DFT results

| Formula | Space group | Theory | Result |
|---|---|---|---|
| SrPd3Si2 | Imma | r2SCAN | mean net atomic charge of Sr from Bader analysis 1.40 e; mean net atomic charge of Pd from Bader analysis -0.69 e; mean net atomic charge of Si from Bader analysis 0.34 e |
| Y3ZrSb5 | P63/mcm | r2SCAN+rVV10 | mean net atomic charge of Y from Bader analysis 1.67 e; mean net atomic charge of Zr from Bader analysis 1.29 e; mean net atomic charge of Sb from Bader analysis -1.26 e |